## Sr2V0.125Ti0.875O4 in I4/mmm, random alloy
r2SCAN+U results
atomic volume: 13.6 Å3/atom

## Cu6V2S4TeSe3 in Cm
DFT (PBEsol) results
atomic volume: 20.4 Å3/atom